Ba<sub>2</sub>TlKBr<sub>6</sub> in R3, #146
functional: SOGGA11-X
computed band-gap energy: 6.55 eV

Pt<sub>3</sub>MgO<sub>6</sub> in Cmmm, #65, mobile holes (h⁺)
functional: r2SCAN + SOC
remark: The undoped crystal's own electrons and holes change the coefficient by 10 μV/K or more up to 10¹⁹ per cm³ at 600 K and up to 10²⁰ at 900 K, and the second set's often at heavier doping and lower temperature too. Those values hang on the gap, and on giving electrons and holes the same relaxation time. r2SCAN usually makes a gap too narrow. HSE06 gives these bands a gap of 1.21 eV
Seebeck coefficient S at T = 600 K and doping concentration 1e+18 cm⁻³: 351 uV/K
Seebeck coefficient S at T = 600 K and doping concentration 1e+19 cm⁻³: 430 uV/K
Seebeck coefficient S at T = 600 K and doping concentration 1e+20 cm⁻³: 316 uV/K
Seebeck coefficient S at T = 600 K and doping concentration 1e+21 cm⁻³: 105 uV/K

Ca3Bi2Sc3Se4 in P-3m1
functional: r2SCAN+rVV10
ΔE<sub>f</sub>: -1.74 eV atom⁻¹

NaLiCoO3 in C2/c
functional: r2SCAN+U
net magnetic moment μ: 0.00 μ_B/atom